Simulation summary

compound  symmetry  method  unit-cell volume [Å³]  number of atoms in the cell  volume per atom [Å³]
orthorhombic Ga2GeS  No. 33  DFT (r2SCAN)  353.4  16  22.09
orthorhombic WHf3O8  No. 71  DFT (PBEsol)  290.1  24  12.09